Calculated properties

When AuCu5 in P-62m, #189 is calculated with r2SCAN, the resistivity times mean free path, ρλ (along c) is 8.219 10⁻¹⁶ Ω m².

We ran r2SCAN on Ti3Zn2Ga in P4/mmm, #123 and found that its resistivity times mean free path, ρλ (along c) is 18.54 10⁻¹⁶ Ω m².